1. EuGa<sub>3</sub>B<sub>4</sub>O<sub>12</sub> [C2]: r2SCAN shifted to the HSE06 gap onset of direct absorption at 1 per μm 2.86 eV, computed onset above band gap 0.06 eV, onset of direct absorption at 10 per μm 2.92 eV, direct absorption at 589 nm 0.00 per μm, efficiency of an ideal solar cell 0.5 μm thick by direct absorption 6.1 %
2. BaNaBO<sub>3</sub> [C2/m]: r2SCAN shifted to the HSE06 gap onset of direct absorption at 1 per μm 6.23 eV, computed onset above band gap 0.70 eV, onset of direct absorption at 10 per μm 7.40 eV, direct absorption at 589 nm 0.00 per μm, efficiency of an ideal solar cell 0.5 μm thick by direct absorption 0.0 %
3. FeRbBr<sub>3</sub> [C2/c]: r2SCAN+U+rVV10 shifted to the HSE06 gap onset of direct absorption at 1 per μm 3.92 eV, computed onset above band gap 0.13 eV, onset of direct absorption at 10 per μm 4.62 eV, direct absorption at 589 nm 0.00 per μm, efficiency of an ideal solar cell 0.5 μm thick by direct absorption 0.1 %
4. C<sub>11</sub>H<sub>14</sub>N<sub>2</sub>O<sub>4</sub>S [P2<sub>1</sub>]: r2SCAN+rVV10 shifted to the HSE06 gap onset of direct absorption at 1 per μm 4.23 eV, computed onset above band gap 0.18 eV, onset of direct absorption at 10 per μm 4.27 eV, direct absorption at 589 nm 0.00 per μm, efficiency of an ideal solar cell 0.5 μm thick by direct absorption 0.0 %
5. HfY<sub>2</sub>O<sub>5</sub> [Pnma]: r2SCAN shifted to the HSE06 gap onset of direct absorption at 1 per μm 5.78 eV, computed onset above band gap 0.25 eV, onset of direct absorption at 10 per μm 6.53 eV, direct absorption at 589 nm 0.00 per μm, efficiency of an ideal solar cell 0.5 μm thick by direct absorption 0.0 %
6. W<sub>2</sub>Pr<sub>2</sub>O<sub>9</sub> [P2<sub>1</sub>/c]: r2SCAN shifted to the HSE06 gap (remark: 4f levels left out) onset of direct absorption at 1 per μm 4.79 eV, computed onset above band gap 0.00 eV, onset of direct absorption at 10 per μm 4.83 eV, direct absorption at 589 nm 0.00 per μm, efficiency of an ideal solar cell 0.5 μm thick by direct absorption 0.0 %
7. MoZnKF<sub>6</sub> [Imma]: r2SCAN+U shifted to the HSE06 gap onset of direct absorption at 1 per μm 5.10 eV, computed onset above band gap 1.06 eV, onset of direct absorption at 10 per μm 6.74 eV, direct absorption at 589 nm 0.00 per μm, efficiency of an ideal solar cell 0.5 μm thick by direct absorption 0.0 %
8. ReRbF<sub>8</sub> [P4/nmm]: r2SCAN shifted to the HSE06 gap onset of direct absorption at 1 per μm 4.10 eV, computed onset above band gap 0.43 eV, onset of direct absorption at 10 per μm 4.76 eV, direct absorption at 589 nm 0.00 per μm, efficiency of an ideal solar cell 0.5 μm thick by direct absorption 0.1 %
9. C12H7CuF5N [P-1]: r2SCAN+rVV10 shifted to the HSE06 gap onset of direct absorption at 1 per μm 3.28 eV, computed onset above band gap 0.00 eV, onset of direct absorption at 10 per μm 4.17 eV, direct absorption at 589 nm 0.00 per μm, efficiency of an ideal solar cell 0.5 μm thick by direct absorption 1.9 %
10. ordered Ba<sub>0.5</sub>Ca<sub>0.5</sub>Zr<sub>4</sub>P<sub>6</sub>O<sub>24</sub> [P-1]: r2SCAN shifted to the HSE06 gap onset of direct absorption at 1 per μm 6.35 eV, computed onset above band gap 0.04 eV, onset of direct absorption at 10 per μm 6.61 eV, direct absorption at 589 nm 0.00 per μm, efficiency of an ideal solar cell 0.5 μm thick by direct absorption 0.0 %
11. weberite Ca<sub>2</sub>Sb<sub>2</sub>O<sub>7</sub>: r2SCAN shifted to the HSE06 gap onset of direct absorption at 1 per μm 4.29 eV, computed onset above band gap 0.51 eV, onset of direct absorption at 10 per μm 5.74 eV, direct absorption at 589 nm 0.00 per μm, efficiency of an ideal solar cell 0.5 μm thick by direct absorption 0.0 %
12. LaNa<sub>2</sub>RbCl<sub>6</sub> [R3]: r2SCAN+rVV10 shifted to the HSE06 gap onset of direct absorption at 1 per μm 6.74 eV, computed onset above band gap 0.06 eV, onset of direct absorption at 10 per μm 6.82 eV, direct absorption at 589 nm 0.00 per μm, efficiency of an ideal solar cell 0.5 μm thick by direct absorption 0.0 %
13. RbBiBr4 [C2/c]: r2SCAN+rVV10 shifted to the HSE06 gap onset of direct absorption at 1 per μm 4.10 eV, computed onset above band gap 0.03 eV, onset of direct absorption at 10 per μm 4.22 eV, direct absorption at 589 nm 0.00 per μm, efficiency of an ideal solar cell 0.5 μm thick by direct absorption 0.0 %
14. C<sub>8</sub>H<sub>12</sub>N<sub>2</sub>O<sub>8</sub>Zn [P2<sub>1</sub>/c]: r2SCAN+rVV10 shifted to the HSE06 gap onset of direct absorption at 1 per μm 3.15 eV, computed onset above band gap 0.05 eV, onset of direct absorption at 10 per μm 4.45 eV, direct absorption at 589 nm 0.00 per μm, efficiency of an ideal solar cell 0.5 μm thick by direct absorption 1.4 %
15. PaMgSbO<sub>6</sub> [P-31c]: r2SCAN shifted to the HSE06 gap onset of direct absorption at 1 per μm 4.78 eV, computed onset above band gap 0.17 eV, onset of direct absorption at 10 per μm 5.41 eV, direct absorption at 589 nm 0.00 per μm, efficiency of an ideal solar cell 0.5 μm thick by direct absorption 0.0 %
16. Cd<sub>2</sub>MgRb<sub>3</sub>F<sub>9</sub> [P-3m1]: r2SCAN shifted to the HSE06 gap onset of direct absorption at 1 per μm 7.16 eV, computed onset above band gap 0.76 eV, onset of direct absorption at 10 per μm 7.73 eV, direct absorption at 589 nm 0.00 per μm, efficiency of an ideal solar cell 0.5 μm thick by direct absorption 0.0 %